r2SCAN run on ordered Hf0.5Zr0.5V2 in F222, orthorhombic finished: abs(C_Q) for Zr = 39.9 MHz, position of the highest-frequency peak in the zirconium NQR spectrum = 11.9 MHz, electric field gradient V_zz at V = 4.27 ×10²¹ V/m², asymmetry parameter of the electric field gradient at V = 0.67, abs(C_Q) for V = 5.36 MHz, position of the highest-frequency peak in the vanadium NQR spectrum = 1.09 MHz